| Crystal | Symmetry | Method | Atomic volume [Å³ per atom] |
|---|---|---|---|
| Ni8Mo | I4/mmm, #139 | r²SCAN+rVV10 | 10.8 |